Within r²SCAN with spin–orbit coupling, holes in In2SiS3 (space group P-1) (remark: The undoped crystal's own electrons and holes change the coefficient by 10 μV/K or more up to 10¹⁸ per cm³ at 900 K, and the second set's often at heavier doping and lower temperature too. Those values hang on the gap, and on giving electrons and holes the same relaxation time. r2SCAN usually makes a gap too narrow. HSE06 gives these bands a gap of 1.02 eV) is found to have a maximum power factor divided by relaxation time at 300 K of 5.2 ×10¹⁰ W/(m K² s), a maximum power factor divided by relaxation time at 600 K of 12 ×10¹⁰ W/(m K² s) and a maximum power factor divided by relaxation time at 900 K of 19 ×10¹⁰ W/(m K² s). NaV2O4 (space group C2/c) was studied in GGA-PBE (remark: in its own antiferromagnetic order), where its total magnetic moment per atom equals 0.00 μB/atom. Within r²SCAN, LaCu2Al3 (space group P6/mmm) is found to have a volume per atom of 17.6 Å3/atom. Sr2Ag3GaAl4 (space group P-4m2) was studied in r²SCAN, where its mean Bader basin volume V_Bader of Sr equals 19.4 Å³, its mean Bader basin volume V_Bader of Ag equals 30.3 Å³, its mean Bader basin volume V_Bader of Ga equals 25.9 Å³ and its mean Bader basin volume V_Bader of Al equals 15.5 Å³. Within r²SCAN+rVV10, CdIn2SiAs4 (space group I-42m) is found to have an electron eff. mass (ab plane) of 0.056 m_0 and an effective electron mass in the c direction of 0.057 m_0. Y3Ni4Ga4 (space group Immm) was studied in r²SCAN (remark: the magnetic order is undecided), where its highest magnetic moment on any atom equals 0.24 μ_B, its magnetization equals 0.03 T, its absolute spin polarisation at the Fermi level equals 5 % and its ferromagnetic stabilization energy relative to the lowest competing magnetic order equals 0.0 meV per magnetic atom. Pd2Be (space group I4/mmm) was studied in r²SCAN, where its G-modulus equals 70 GPa and its tensile modulus equals 187 GPa. Within r²SCAN, PtAl2 (space group Pnma) is found to have a CIE 1976 lightness of 74, a redness (a*) of 1, a CIELAB b* (+ yellow, − blue) of -1 and a CIELAB chroma C* of 1. Within r²SCAN, BaNi2Cu (space group R3m) is found to have an ε1 at 633 nm of -0.79 and an imaginary part of the dielectric function at 633 nm of 17. SrRuO3 (space group C2221) was studied in r²SCAN, where its average partial charge on strontium by Bader partitioning equals 1.66 e, its average partial charge on ruthenium by Bader partitioning equals 1.75 e and its average partial charge on oxygen by Bader partitioning equals -1.14 e. MgZn2S3 (space group Cmc21) (gap: G0W0, wavelength: 589, thickness: 500) was studied in r²SCAN+rVV10 with independent particles and G0W0's gap, at 589 nm, where its refractive index at 589 nm (for photon energies below the direct gap) equals 2.18 and its birefringence at 589 nm (if below the direct band gap) equals 0.017. Within r²SCAN, Ba4Hg2BiAsSb2 (space group Pm) is found to have a ρ of 6.630 g/cm3, a mean nearest-neighbour (NN) spacing of 3.089 Å, a lattice parameter a of 8.594 Å, a length of lattice vector b of 4.926 Å, a unit-cell edge length c of 9.164 Å and a conventional unit-cell parameter β of 107.4 deg. Within r²SCAN, Zr2RhPt5 (space group Pbam) is found to have a Zr 4d projected DOS at the Fermi level (states/eV per Zr atom) of 0.094, a Rh 4d projected DOS at the Fermi level (states/eV per Rh atom) of 0.81 and a Pt 5d projected DOS at the Fermi level (states/eV per Pt atom) of 0.41. Within rVV10, a two-dimensional (2D) nanosheet of VSe2 (space group Cmce) (4 ML) is found to have a cleaving energy of 0.46 J m-2. TaVGa (space group Imma) was studied in r²SCAN+SOC, where its electronic density of states near the Fermi level (within about 0.4 eV) equals 0.694 states/eV per atom. SiAs4Se8 (space group P-1) was studied in a fit to the RPA's screening (on r²SCAN's bands), where its screening wave vector equals 1.17 Å⁻¹. Within MACE-MPA-0 (machine-learned potential), a Sr2YTaO6(010) slab (space group P21/c) (8.8 Å slab) is found to have a surface formation energy of 1.03 J m-2. Within r²SCAN, Ta2C (space group Pnma) is found to have a nearest-neighbour Ta–C distance of 2.17 Å. MgCd4Se5 (space group R3m) was studied in HSE06 with spin–orbit coupling, where its intrinsic Seebeck coefficient along the a axis at 900 K equals -665 uV/K and its Seebeck coefficient along c at zero doping and T = 900 K equals -907 uV/K. Na2CuFeO4 (space group P2/m) was studied in r²SCAN+U, where its bulk modulus equals 98 GPa. Within r²SCAN, Zr2NiP (space group Amm2) is found to have a mean Bader basin volume V_Bader of Zr of 14.9 Å³, a mean Bader basin volume V_Bader of Ni of 16.9 Å³ and a mean Bader basin volume V_Bader of P of 20.0 Å³. Within GGA-PBEsol, IrCo5Al6 (space group Cmmm) is found to have a bulk modulus of 202 GPa. YTaFe (space group P4/nmm) was studied in r²SCAN, where its density of states at the Fermi energy equals 0.77 per eV per atom. Within r²SCAN+rVV10, Bi2ZnTiO6 (space group P4mm) is found to have an electron effective mass of 0.44 m_0. Within r²SCAN with HSE06 band edges, aluminum incorporated on the beryllium sublattice in SrBe2N2 (space group I4/mcm) (under the most favorable growth conditions for the defect) is found to have a formation energy (charge +1, Fermi level at VBM) of -0.73 eV. Sc2Ti2BiSb (space group Cmmm) was studied in HSE, where its electronic density of states near the Fermi level (within about 0.4 eV) equals 0.852 states/eV per atom. CaPtGe (space group Imm2) was studied in r²SCAN, where its imaginary part of the interband dielectric function at 3 eV equals 8.5 and its imaginary part of the interband dielectric function at 5 eV equals 7.6. Sr4EuCl10 (space group I4/mmm) was studied in r²SCAN+U, where its Curie point equals 0.73 K, its mean-field transition temperature TMF equals 1.7 K, its asymptotic Curie temperature equals 1.7 K and its energy span of the magnon dispersion equals 0.24 meV. Pt3Cu2In (space group Cmmm) was studied in r²SCAN, where its ρλ along the worst axis equals 11.4 ×10⁻¹⁶ Ω m². Na3Ca2PaS6 (space group C2/m) was studied in r²SCAN, where its hull distance equals 0.0 meV/atom, its cohesive energy (E_coh) equals 4.60 eV/atom, its ρ equals 3.43 g/cm3 and its formation energy with SOC equals -1.977 eV/atom. Within r²SCAN, SrRuGa6 (space group P4/mmm) is found to have a density of states at the Fermi energy of 0.40 per eV per atom. UCuSn (space group P63/mmc) (biaxially strained by +2% in the (0001) plane) was studied in PBEsol+SOC, where its total magnetic moment per atom equals 0.77 μB/atom.